First-principles data

amorphous Si38H29C21N12 at 2.510 g/cm³ was studied in r2SCAN+rVV10 (remark: a learned potential made the glass), where its Born effective charge averaged over C atoms equals -2.45 e, its Born effective charge averaged over H atoms equals -0.46 e, its Born effective charge averaged over N atoms equals -2.77 e and its Born effective charge averaged over Si atoms equals 2.56 e. glassy Al$_{0.45}$Si$_{0.3}$Y$_{0.25}$O$_{1.65}$ was studied in r2SCAN+rVV10 (remark: a learned potential made the glass), where its Born effective charge averaged over Al atoms equals 2.76 e, its Born effective charge averaged over O atoms equals -1.87 e, its Born effective charge averaged over Si atoms equals 3.13 e and its Born effective charge averaged over Y atoms equals 3.61 e. glassy Si$_{0.82}$H$_{0.18}$ (2.229 g/cm3) was studied in r2SCAN+rVV10 (remark: a learned potential made the glass), where its Born effective charge averaged over H atoms equals -0.68 e and its Born effective charge averaged over Si atoms equals 0.15 e. Within r2SCAN+rVV10, amorphous Ta59Ba23Si18 oxide (remark: a learned potential made the glass) is found to have a Born effective charge averaged over Ba atoms of 2.84 e, a Born effective charge averaged over O atoms of -2.22 e, a Born effective charge averaged over Si atoms of 3.63 e and a Born effective charge averaged over Ta atoms of 5.55 e. Within r2SCAN+rVV10, glassy Ti$_{0.6}$Zr$_{0.28}$Mg$_{0.12}$O$_{1.88}$ (remark: a learned potential made the glass) is found to have a Born effective charge averaged over Mg atoms of 2.32 e, a Born effective charge averaged over O atoms of -2.54 e, a Born effective charge averaged over Ti atoms of 5.07 e and a Born effective charge averaged over Zr atoms of 5.38 e. glassy Zr$_{0.44}$Ge$_{0.37}$Hf$_{0.19}$O$_2$ was studied in r2SCAN+rVV10 (remark: a learned potential made the glass), where its Born effective charge averaged over Ge atoms equals 3.66 e, its Born effective charge averaged over Hf atoms equals 4.97 e, its Born effective charge averaged over O atoms equals -2.26 e and its Born effective charge averaged over Zr atoms equals 5.05 e. amorphous 94.7SiO2·5.3La2O3 was studied in r2SCAN+rVV10 (remark: a learned potential made the glass; the cells have voids), where its Born effective charge averaged over La atoms equals 3.68 e, its Born effective charge averaged over O atoms equals -1.70 e and its Born effective charge averaged over Si atoms equals 3.26 e.